With r2SCAN+U, we obtain for Cr3Ca5O13 in #1 a compression modulus of 72 GPa.
With r2SCAN, we obtain for PdCrTe2 in P-3m1 a compression modulus of 79 GPa.
Calculations on AuMn4Zr5 in #123 with r2SCAN yield a compression modulus of 91 GPa.
With r2SCAN, we obtain for Ag3SrBa2 in #123 a compression modulus of 27 GPa.